Computed values

1. rhombohedral BaSrRhCu in R3m, No. 160: r2SCAN+rVV10 convex hull distance ΔE_hull 0.0 meV atom⁻¹, cohesive energy (E_coh) 3.71 eV atom⁻¹, DOS(E_F) 0.41 per eV per atom, bare Sommerfeld coefficient 3.84 mJ/(mol K²), crystallographic density D_x 5.02 g/cm3
2. orthorhombic Ba₈Ag₂In₃ in Cmmm, No. 65: DFT (r2SCAN) convex hull distance ΔE_hull 77 meV atom⁻¹, cohesive energy (E_coh) 2.56 eV atom⁻¹, DOS(E_F) 0.90 per eV per atom, bare Sommerfeld coefficient 27.4 mJ/(mol K²), crystallographic density D_x 4.73 g/cm3
3. orthorhombic MoIr₅ in Cmmm, No. 65: DFT (r2SCAN) convex hull distance ΔE_hull 17 meV atom⁻¹, cohesive energy (E_coh) 7.10 eV atom⁻¹, DOS(E_F) 0.66 per eV per atom, bare Sommerfeld coefficient 9.24 mJ/(mol K²), crystallographic density D_x 20.36 g/cm3, formation energy with SOC -0.221 eV atom⁻¹
4. Yb3Cu2O4Br2 in I4/mmm: r2SCAN+rVV10 convex hull distance ΔE_hull 251 meV atom⁻¹, cohesive energy (E_coh) 4.88 eV atom⁻¹, DOS(E_F) 1.25 per eV per atom, bare Sommerfeld coefficient 32.3 mJ/(mol K²), crystallographic density D_x 8.44 g/cm3, formation energy with SOC -2.211 eV atom⁻¹
5. rhombohedral Rb₃Mn₂Br₈ in R3̄m, No. 166: r2SCAN+U+rVV10 convex hull distance ΔE_hull 82 meV atom⁻¹, DOS(E_F) 0.58 per eV per atom, bare Sommerfeld coefficient 17.9 mJ/(mol K²), crystallographic density D_x 3.69 g/cm3
6. monoclinic Nb₂NiAs in P2₁/m, No. 11: DFT (r2SCAN) convex hull distance ΔE_hull 5 meV atom⁻¹, cohesive energy (E_coh) 5.64 eV atom⁻¹, DOS(E_F) 0.58 per eV per atom, bare Sommerfeld coefficient 5.44 mJ/(mol K²), crystallographic density D_x 8.63 g/cm3
7. Ag3In2Ga in Cmcm: DFT (r2SCAN) convex hull distance ΔE_hull 69 meV atom⁻¹, cohesive energy (E_coh) 2.69 eV atom⁻¹, DOS(E_F) 0.35 per eV per atom, bare Sommerfeld coefficient 4.86 mJ/(mol K²), crystallographic density D_x 8.46 g/cm3
8. monoclinic Rh₃PtGa in C2/c, No. 15: DFT (r2SCAN) convex hull distance ΔE_hull 46 meV atom⁻¹, cohesive energy (E_coh) 5.25 eV atom⁻¹, DOS(E_F) 1.07 per eV per atom, bare Sommerfeld coefficient 12.55 mJ/(mol K²), crystallographic density D_x 13.53 g/cm3, formation energy with SOC -0.282 eV atom⁻¹